Calculated properties

hybrid DFT (HSE06) run on InAl7N8 (space group Cm) finished: unit cell volume (32 atoms) = 350.4 Å³
HSE12s run on Ti3Pt3GeSi2 (space group Imm2) finished: unit cell volume (18 atoms) = 302.8 Å³
DFT (r2SCAN) run on omega-zirconium (space group No. 191) finished: unit cell volume (3 atoms) = 69.42 Å³
optPBE-vdW run on In₄SeS (space group No. 164) finished: unit cell volume = 335.0 Å³, number of formula units Z = 2, volume per atom = 27.92 Å³
GAM run on TaWMoP3 (space group R3) finished: unit cell volume (hexagonal axes, 18 atoms) = 248.9 Å³, volume per atom = 13.83 Å³
DFT (r2SCAN) run on Sr₂Li₁₁N₅ (space group No. 65) finished: cell volume (36 atoms) = 476.6 Å³
DFT (PBEsol) run on Lu2Ni3MnGe4 (space group P-4m2) finished: conventional cell volume = 152.2 Å³, number of formula units Z = 1
DFT (PBEsol) run on CaLi4AsP (space group P2/m) finished: volume of the unit cell = 239.0 Å³, number of atoms in the cell = 14
MACE-MPA-0 (machine-learned potential) run on RuRe (space group No. 221) finished: cell volume V = 29.59 Å³, number of atoms in the cell = 2
DFT (r2SCAN) run on Au₂PtMg₃ (space group No. 123) finished: volume of the conventional unit cell (Z = 1) = 100.4 Å³, volume per atom = 16.74 Å³
DFT (PBE) run on Co₅Fe₅V₂Dy (space group No. 44) finished: volume of the unit cell = 326.6 Å³, number of formula units Z = 2
DFT (r2SCAN) run on guyanaite (chromium(III) oxyhydroxide) (space group No. 31) finished: unit-cell volume = 62.24 Å³, number of formula units Z = 2
DFT (r2SCAN) run on BeMg₄Se₂Te₃ (space group No. 44) finished: cell volume = 567.2 Å³, number of formula units Z = 2, volume per atom = 28.36 Å³
DFT (PBEsol) run on Al₄AsP₃ (space group No. 115) finished: conventional cell volume = 168.4 Å³, number of formula units Z = 1
MACE-MPA-0 (machine-learned potential) run on Hg₄PbSeTe₄ (space group No. 160) finished: volume of the unit cell (hexagonal axes) = 1138 Å³, number of formula units Z = 3
DFT (r2SCAN) run on AlY₂Ge₃ (space group No. 62) finished: volume of the unit cell (Z = 4) = 506.6 Å³